Calculated properties

## MgGeAs2O8 in C2/m
DFT (PBEsol) results
theoretical band gap: 2.00 eV

## In3GaSb4 in I-42m, #121
TM results
theoretical band gap: 0.00 eV